Computed values

TiWHfC (titanium tungsten hafnium carbide) (No. 187); PET-OMAD-S (machine-learned potential); softest optical mode frequency at q = 0 (negative if unstable): 22.09 cm-1